Computed values

| Compound | Space group | Method | Remark | Formation energy per atom [eV atom⁻¹] |
|---|---|---|---|---|
| ZnPdLaGe₂ | No. 119 | MS-PBEl | doubtful: it includes the strain energy of another functional's geometry | -0.78 |